Nb5Ru6In in #10 by r²SCAN -> interband contribution to ε_2 at 3 eV 30, interband contribution to ε_2 at 5 eV 15
Zr2Co3Al in #166 by GGA-PBEsol -> density of electronic states g(E) within roughly 0.2 eV on either side of the Fermi level 0.866 states/eV per atom, arithmetic mean of the Voigt and Reuss shear moduli 82.79 GPa, VRH Young's modulus 215.2 GPa, elastic stiffness c11 326.6 GPa, elastic stiffness c12 93.31 GPa, elastic stiffness c13 119.5 GPa
K2PbZrSe4 in #10, silver at the potassium position (site 1 of 2), 1/8 substitution by r²SCAN -> lattice constant a 7.504 Å, b-axis length 4.124 Å, lattice constant c 7.842 Å, average distance from the impurity site to the 6 nearest atoms 3.001 Å, ΔV/V (per-atom volumes) -0.042 %
amorphous Se0.68Ge0.18Ga0.14 by r2SCAN+rVV10 (remark: a learned potential made the glass; this method failed its lab check; its conductivities tend to be low) -> vibrational thermal conductivity at 100 K in the Allen–Feldman model 0.139 W/(m K), vibrational thermal conductivity at 150 K in the Allen–Feldman model 0.149 W/(m K), vibrational thermal conductivity at 200 K in the Allen–Feldman model 0.153 W/(m K), vibrational thermal conductivity at 250 K in the Allen–Feldman model 0.155 W/(m K), vibrational thermal conductivity at 400 K in the Allen–Feldman model 0.158 W/(m K), vibrational thermal conductivity at 500 K in the Allen–Feldman model 0.159 W/(m K)